Simulation summary

crystal	space group	case	theory	remark	result
BiRe2O6	C2/c	holes	HSE06+SOC	-	absolute Seebeck coefficient S(T = 300 K) at doping level N = 1e+18 cm⁻³ -11 μV/K; absolute Seebeck coefficient S(T = 300 K) at doping level N = 1e+19 cm⁻³ -11 μV/K; absolute Seebeck coefficient S(T = 300 K) at doping level N = 1e+20 cm⁻³ -11 μV/K; absolute Seebeck coefficient S(T = 300 K) at doping level N = 1e+21 cm⁻³ -14 μV/K
YCuW2O8	P-1	holes	r²SCAN+SOC	The undoped crystal's own electrons and holes change the coefficient by 10 μV/K or more up to 10¹⁸ per cm³ at 900 K, and the second set's often at heavier doping and lower temperature too. Those values hang on the gap, and on giving electrons and holes the same relaxation time. r2SCAN usually makes a gap too narrow. HSE06 gives these bands a gap of 2.35 eV	absolute Seebeck coefficient S(T = 300 K) at doping level N = 1e+18 cm⁻³ 661 μV/K; absolute Seebeck coefficient S(T = 300 K) at doping level N = 1e+19 cm⁻³ 464 μV/K; absolute Seebeck coefficient S(T = 300 K) at doping level N = 1e+20 cm⁻³ 271 μV/K; absolute Seebeck coefficient S(T = 300 K) at doping level N = 1e+21 cm⁻³ 112 μV/K
LuSF	R-3m	electrons	HSE06+SOC	-	absolute Seebeck coefficient S(T = 300 K) at doping level N = 1e+18 cm⁻³ -530 μV/K; absolute Seebeck coefficient S(T = 300 K) at doping level N = 1e+19 cm⁻³ -333 μV/K; absolute Seebeck coefficient S(T = 300 K) at doping level N = 1e+20 cm⁻³ -152 μV/K; absolute Seebeck coefficient S(T = 300 K) at doping level N = 1e+21 cm⁻³ -41 μV/K
tetragonal HfBa2O4	I4/mmm	holes	HSE06+SOC	-	absolute Seebeck coefficient S(T = 300 K) at doping level N = 1e+18 cm⁻³ 681 μV/K; absolute Seebeck coefficient S(T = 300 K) at doping level N = 1e+19 cm⁻³ 483 μV/K; absolute Seebeck coefficient S(T = 300 K) at doping level N = 1e+20 cm⁻³ 288 μV/K; absolute Seebeck coefficient S(T = 300 K) at doping level N = 1e+21 cm⁻³ 116 μV/K
rhombohedral Ga7Se10	R32	holes	r²SCAN+SOC	The holes are so heavy that they may hop rather than move in bands, which the calculation assumes	absolute Seebeck coefficient S(T = 300 K) at doping level N = 1e+18 cm⁻³ 675 μV/K; absolute Seebeck coefficient S(T = 300 K) at doping level N = 1e+19 cm⁻³ 477 μV/K; absolute Seebeck coefficient S(T = 300 K) at doping level N = 1e+20 cm⁻³ 277 μV/K; absolute Seebeck coefficient S(T = 300 K) at doping level N = 1e+21 cm⁻³ 62 μV/K
trigonal Dy2O2S	P-3m1	holes	DFT-HSE06	-	absolute Seebeck coefficient S(T = 300 K) at doping level N = 1e+18 cm⁻³ 615 μV/K; absolute Seebeck coefficient S(T = 300 K) at doping level N = 1e+19 cm⁻³ 417 μV/K; absolute Seebeck coefficient S(T = 300 K) at doping level N = 1e+20 cm⁻³ 223 μV/K; absolute Seebeck coefficient S(T = 300 K) at doping level N = 1e+21 cm⁻³ 59 μV/K
MgZn2TeO6	C2/c	electrons	r²SCAN+SOC	-	absolute Seebeck coefficient S(T = 300 K) at doping level N = 1e+18 cm⁻³ -347 μV/K; absolute Seebeck coefficient S(T = 300 K) at doping level N = 1e+19 cm⁻³ -163 μV/K; absolute Seebeck coefficient S(T = 300 K) at doping level N = 1e+20 cm⁻³ -46 μV/K
monoclinic BaTiAs2O8	C2/m	holes	r²SCAN+SOC	-	absolute Seebeck coefficient S(T = 300 K) at doping level N = 1e+18 cm⁻³ 708 μV/K; absolute Seebeck coefficient S(T = 300 K) at doping level N = 1e+19 cm⁻³ 510 μV/K; absolute Seebeck coefficient S(T = 300 K) at doping level N = 1e+20 cm⁻³ 312 μV/K; absolute Seebeck coefficient S(T = 300 K) at doping level N = 1e+21 cm⁻³ 123 μV/K
monoclinic SnHgAg2TeSe3	Cm	free carriers (electrons)	r²SCAN+SOC	The undoped crystal's own electrons and holes change the coefficient by 10 μV/K or more up to 10¹⁸ per cm³ at 300 K, up to 10¹⁹ at 600 K and up to 10¹⁹ at 900 K, and the second set's often at heavier doping and lower temperature too. Those values hang on the gap, and on giving electrons and holes the same relaxation time. r2SCAN can close a real gap. HSE06 gives these bands a gap of 0.23 eV	absolute Seebeck coefficient S(T = 300 K) at doping level N = 1e+18 cm⁻³ -60 μV/K; absolute Seebeck coefficient S(T = 300 K) at doping level N = 1e+19 cm⁻³ -64 μV/K; absolute Seebeck coefficient S(T = 300 K) at doping level N = 1e+20 cm⁻³ -42 μV/K
orthorhombic MgBa2S3	Pnma	free carriers (electrons)	HSE06+SOC	-	absolute Seebeck coefficient S(T = 300 K) at doping level N = 1e+18 cm⁻³ -401 μV/K; absolute Seebeck coefficient S(T = 300 K) at doping level N = 1e+19 cm⁻³ -210 μV/K; absolute Seebeck coefficient S(T = 300 K) at doping level N = 1e+20 cm⁻³ -65 μV/K
tetragonal Ga2MgTe4	I-4	free carriers (electrons)	r²SCAN+SOC	-	absolute Seebeck coefficient S(T = 300 K) at doping level N = 1e+18 cm⁻³ -449 μV/K; absolute Seebeck coefficient S(T = 300 K) at doping level N = 1e+19 cm⁻³ -259 μV/K; absolute Seebeck coefficient S(T = 300 K) at doping level N = 1e+20 cm⁻³ -111 μV/K; absolute Seebeck coefficient S(T = 300 K) at doping level N = 1e+21 cm⁻³ -48 μV/K
trigonal RbScS2O8	P-3m1	holes	HSE06+SOC	-	absolute Seebeck coefficient S(T = 300 K) at doping level N = 1e+18 cm⁻³ 785 μV/K; absolute Seebeck coefficient S(T = 300 K) at doping level N = 1e+19 cm⁻³ 587 μV/K; absolute Seebeck coefficient S(T = 300 K) at doping level N = 1e+20 cm⁻³ 388 μV/K; absolute Seebeck coefficient S(T = 300 K) at doping level N = 1e+21 cm⁻³ 190 μV/K
galena (PbS)	Fm-3m	electrons	r²SCAN+SOC	The undoped crystal's own electrons and holes change the coefficient by 10 μV/K or more up to 10¹⁸ per cm³ at 300 K, up to 10¹⁹ at 600 K and up to 10¹⁹ at 900 K, and the second set's often at heavier doping and lower temperature too. Those values hang on the gap, and on giving electrons and holes the same relaxation time. r2SCAN usually makes a gap too narrow. HSE06 gives these bands a gap of 0.29 eV	absolute Seebeck coefficient S(T = 300 K) at doping level N = 1e+18 cm⁻³ -267 μV/K; absolute Seebeck coefficient S(T = 300 K) at doping level N = 1e+19 cm⁻³ -132 μV/K; absolute Seebeck coefficient S(T = 300 K) at doping level N = 1e+20 cm⁻³ -55 μV/K
Hf2TiPt4Sb4	I-42m	electrons	r²SCAN+SOC	The undoped crystal's own electrons and holes change the coefficient by 10 μV/K or more up to 10¹⁸ per cm³ at 900 K, and the second set's often at heavier doping and lower temperature too. Those values hang on the gap, and on giving electrons and holes the same relaxation time. HSE06 gives these bands a gap of 1.19 eV	absolute Seebeck coefficient S(T = 300 K) at doping level N = 1e+18 cm⁻³ -387 μV/K; absolute Seebeck coefficient S(T = 300 K) at doping level N = 1e+19 cm⁻³ -200 μV/K; absolute Seebeck coefficient S(T = 300 K) at doping level N = 1e+20 cm⁻³ -95 μV/K; absolute Seebeck coefficient S(T = 300 K) at doping level N = 1e+21 cm⁻³ -83 μV/K
Zn3InAlO6	R3m	electrons	r²SCAN+SOC	-	absolute Seebeck coefficient S(T = 300 K) at doping level N = 1e+18 cm⁻³ -330 μV/K; absolute Seebeck coefficient S(T = 300 K) at doping level N = 1e+19 cm⁻³ -149 μV/K; absolute Seebeck coefficient S(T = 300 K) at doping level N = 1e+20 cm⁻³ -41 μV/K
tetragonal Bi2HoO4Br	P4/mmm	holes	r²SCAN+SOC	-	absolute Seebeck coefficient S(T = 300 K) at doping level N = 1e+18 cm⁻³ 578 μV/K; absolute Seebeck coefficient S(T = 300 K) at doping level N = 1e+19 cm⁻³ 381 μV/K; absolute Seebeck coefficient S(T = 300 K) at doping level N = 1e+20 cm⁻³ 195 μV/K; absolute Seebeck coefficient S(T = 300 K) at doping level N = 1e+21 cm⁻³ 78 μV/K
beta-SrNH	-	free carriers (electrons)	HSE06+SOC	-	absolute Seebeck coefficient S(T = 300 K) at doping level N = 1e+18 cm⁻³ -527 μV/K; absolute Seebeck coefficient S(T = 300 K) at doping level N = 1e+19 cm⁻³ -331 μV/K; absolute Seebeck coefficient S(T = 300 K) at doping level N = 1e+20 cm⁻³ -151 μV/K; absolute Seebeck coefficient S(T = 300 K) at doping level N = 1e+21 cm⁻³ -43 μV/K
orthorhombic NaIO3	Pnma	holes	r²SCAN+SOC	-	absolute Seebeck coefficient S(T = 300 K) at doping level N = 1e+18 cm⁻³ 663 μV/K; absolute Seebeck coefficient S(T = 300 K) at doping level N = 1e+19 cm⁻³ 465 μV/K; absolute Seebeck coefficient S(T = 300 K) at doping level N = 1e+20 cm⁻³ 271 μV/K; absolute Seebeck coefficient S(T = 300 K) at doping level N = 1e+21 cm⁻³ 102 μV/K
monoclinic MoCaO4	C2/m	holes	r²SCAN+SOC	The holes are so heavy that they may hop rather than move in bands, which the calculation assumes	absolute Seebeck coefficient S(T = 300 K) at doping level N = 1e+18 cm⁻³ 758 μV/K; absolute Seebeck coefficient S(T = 300 K) at doping level N = 1e+19 cm⁻³ 560 μV/K; absolute Seebeck coefficient S(T = 300 K) at doping level N = 1e+20 cm⁻³ 362 μV/K; absolute Seebeck coefficient S(T = 300 K) at doping level N = 1e+21 cm⁻³ 166 μV/K
monoclinic (NH4)2SrFe(CN)6·2H2O	C2/c	free carriers (electrons)	r²SCAN+SOC	The electrons are so heavy that they may hop rather than move in bands, which the calculation assumes	absolute Seebeck coefficient S(T = 300 K) at doping level N = 1e+18 cm⁻³ -692 μV/K; absolute Seebeck coefficient S(T = 300 K) at doping level N = 1e+19 cm⁻³ -494 μV/K; absolute Seebeck coefficient S(T = 300 K) at doping level N = 1e+20 cm⁻³ -296 μV/K; absolute Seebeck coefficient S(T = 300 K) at doping level N = 1e+21 cm⁻³ -102 μV/K
Bi4In2S9	P-3c1	holes	HSE06+SOC	-	absolute Seebeck coefficient S(T = 300 K) at doping level N = 1e+18 cm⁻³ 433 μV/K; absolute Seebeck coefficient S(T = 300 K) at doping level N = 1e+19 cm⁻³ 242 μV/K